First-principles data

Crystal & Symmetry & Method & Result \\
\hline
Sr2SnO4 & Fddd & rigid-ion Morse (force field) & conventional cell volume (56 atoms) 1027 Å³; volume per atom 18.35 Å³ \\
Co$_{4}$NiPd & P-6 & r2SCAN & cell volume 68.70 Å³; number of formula units Z 1; volume per atom 11.45 Å³ \\